Task: estimate the r2SCAN result for Hf3CTe (Cmcm).
Answer: volume-normalised absorption cross-section of a small spherical particle in water over 400–700 nm 17 μm²/μm³ and volume-normalised absorption cross-section of a small spherical particle in water over 700–1350 nm 5.4 μm²/μm³

Task: estimate the r2SCAN result for MgAu$_{4}$ZnAl$_{2}$ (R-3m).
Answer: ρλ figure of merit along the worst transport axis 11.1 ×10⁻¹⁶ Ω m²

Q: What does r2SCAN give for MgNb2N3 (P63/mcm)?
A: The mass density is 6.77 g/cm^3, the formation energy with respect to competing phases is -92 meV atom⁻¹, the crystal binding energy relative to isolated atoms is 6.20 eV atom⁻¹ and the Fermi-level density of states is 0.01 per eV per atom.

Task: estimate the SevenNet-l3i5 (machine-learned potential) result for RhCuTe$_{4}$ (P2/m) (+1.6% strain along the [100] axis, no transverse cell relaxation).
Answer: lowest zone-center optical phonon frequency (negative if imaginary) 27.63 1/cm

Task: estimate the r2SCAN+rVV10 result for Ca$_{3}$SiO (110) on a CaZn$_{2}$P$_{2}$ (0001) substrate.
Answer: separation work 0.92 J/m^2, shortest distance across the interface 2.62 Å and interfacial dipole energy -1.13 eV

Q: What does r2SCAN give for PtZn$_{2}$Ga (P6$_{3}$/mmc)?
A: The occupation n_5d per Pt atom is 9.1, the platinum 5d band centre (filled states only, Fermi level at zero) is -4.12 eV, the occupation n_3d per Zn atom is 10, the zinc 3d band centre (filled states only, Fermi level at zero) is -7.56 eV, the occupation n_4s per Ga atom is 1.4 and the gallium 4s band centre (filled states only, Fermi level at zero) is -7.05 eV.

Task: estimate the r2SCAN result for a (201)-oriented PdBe surface (P2$_{1}$3).
Answer: surface energy 1.69 J/m^2

Task: estimate the r2SCAN result for Ca$_{6}$TiO$_{8}$ (Fm-3m) (for T = 600 K).
Answer: median mean free path of heat-carrying phonons 23 nm, median v$_{g}$ of heat-carrying phonons 4.5 km s⁻¹ and median lifetime of the phonons responsible for heat conduction 4.1 ps

Q: What does PBEsol give for CsNaTiO$_{3}$ (Cmcm)?
A: The E$_{f}$ is -2.48 eV atom⁻¹.

Task: estimate the r2SCAN result for Mg$_{4}$Cu$_{2}$Zn (R-3m).
Answer: E$_{f}$ -0.03 eV atom⁻¹

Q: What does HSE06 give for SnSi4 (I-4m2)?
A: The average volume per atom is 22.7 Å³/atom.

Task: estimate the r2SCAN+rVV10 and r2SCAN result for BaTaNbS$_{6}$ (P3).
Answer: effective longitudinal optical phonon frequency 24 meV

Task: estimate the r2SCAN result for TiCu$_{4}$Ag (F-43m).
Answer: average volume per atom 13.2 Å³/atom

Q: What does r2SCAN+rVV10 with HSE06 band edges give for tetragonal MoO$_{2}$ (101) on MgI$_{2}$ (0001) (remark: this method failed a lab check: a barrier's change between two metals on one substrate)?
A: The electron injection barrier is 0.561 eV and the hole injection barrier is 3.58 eV.

Q: What does r2SCAN give for SrCuScS$_{3}$ (Cmcm) (for T = 300 K)?
A: The phonon thermal conductivity in the a direction inside one 100 nm grain is 3.2 W/mK, the phonon thermal conductivity in the b direction inside one 100 nm grain is 1.3 W/mK and the lattice thermal conductivity along the c axis within a single 100 nm grain is 1.9 W/mK.

Q: What does mBEEF give for CaLa (P4/nmm)?
A: The E$_{f}$ is 0.02 eV atom⁻¹.